Simulation summary

r²SCAN gives orthorhombic Ca5Ni17Ge8 (calcium nickel germanide) [No. 38] a bulk elastic modulus of 120 GPa.